Simulation summary

GGA-PBEsol predicts that VInF3 [C2/m] has a unit cell volume (20 atoms) of 359.5 Å³.
r2SCAN+U gives tetragonal CoFeGaO₄ [P4₁22] a volume of the unit cell (Z = 4) of 293.4 Å³.
optB86b-vdW predicts that KCuTe [P63/mmc] has a unit cell volume (6 atoms) of 169.5 Å³.
r²SCAN gives orthorhombic YCuSSe [Cmm2] a cell volume V of 349.9 Å³ and a number of formula units Z of 4.
r²SCAN predicts that tetragonal KTlLaNbO₅ [P4/nmm] has a conventional cell volume of 311.8 Å³ and a number of formula units Z of 2.
r²SCAN predicts that tetragonal hafnium oxydifluoride (HfOF₂) [P4/mmm] has a conventional cell volume (Z = 1) of 67.88 Å³.
r²SCAN predicts that cubic LiAuAl₂ [Fm3̄m] has a conventional cell volume (16 atoms) of 238.2 Å³.
GGA-PBEsol predicts that tetragonal Sc₅Pt₄Sn [P4/mmm] has a volume of the unit cell of 182.9 Å³ and a number of formula units Z of 1.
r2SCAN+rVV10 gives rhombohedral Rb₃Mn₂OsH₉ [R3̄m] a conventional cell volume (hexagonal axes, 45 atoms) of 642.6 Å³.
HSE predicts that orthorhombic Ti₅VNiPd [Pmm2] has a cell volume of 119.4 Å³ and a number of atoms in the cell of 8.
PET-OMAD-S (machine-learned potential) gives monoclinic Ge₄SSe₂Te [C2/m] a cell volume V of 350.4 Å³, a number of formula units Z of 2 and a volume per atom of 21.90 Å³.
r²SCAN gives LaYTa2O8 [P2] a cell volume V (12 atoms) of 156.6 Å³.
MS-B86bl gives orthorhombic SrZn₂Al₂ [Fmmm] a unit cell volume (Z = 4) of 415.8 Å³.
r²SCAN gives FeCoNi4Zn2C2 [I4/mmm] a cell volume (Z = 2) of 205.5 Å³.
TM predicts that tetragonal Ba₂CaSiO₅ [P4̄2m] has a volume of the unit cell (9 atoms) of 149.6 Å³ and a volume per atom of 16.62 Å³.
GGA-PBEsol predicts that orthorhombic Cu₅Ga [Cmmm] has a conventional cell volume (12 atoms) of 141.5 Å³.
HSE gives tetragonal Ti₂MnRh₂AuGa₂ [P4̄m2] a cell volume of 113.0 Å³ and a number of atoms in the cell of 8.
GGA-PBEsol predicts that tetragonal TaMoRu₃Co₃ [P4̄m2] has a unit cell volume of 102.3 Å³ and a number of formula units Z of 1.
GGA-PBEsol gives tetragonal Mg₃Zn₂O₅ [I4/mmm] a conventional cell volume of 190.3 Å³ and a number of formula units Z of 2.
BLYP gives gamma-CuI [F-43m] a unit-cell volume of 244.2 Å³ and a number of formula units Z of 4.
GGA-PBE gives orthorhombic PbMgSSe [Pmm2] a cell volume V of 106.2 Å³ and a number of atoms in the cell of 4.
optB88-vdW predicts that monoclinic WSeTe [Pm] has a unit-cell volume of 149.0 Å³ and a number of formula units Z of 2.
SCAN predicts that CdSe [Fm-3m] has a unit cell volume (8 atoms) of 183.4 Å³.
r2SCAN+rVV10 predicts that monoclinic LaBr₂Cl [P2₁/m] has a volume of the unit cell of 233.8 Å³ and a number of formula units Z of 2.